Calculated properties

Calculations on Cd<sub>2</sub>Sn<sub>2</sub>Sb<sub>3</sub>P (space group C2, #5) (at T = 300 K) with r²SCAN+rVV10 yield a median free path (heat carriers) of 160 nm, a median speed (heat carriers) of 1.9 km/s and a median lifetime (heat carriers) of 69 ps.

With r²SCAN+U, we obtain for MgMnTeO<sub>6</sub> (space group P312, #149) (at T = 600 K) a median free path (heat carriers) of 19 nm, a median speed (heat carriers) of 3.6 km/s and a median lifetime (heat carriers) of 4.5 ps.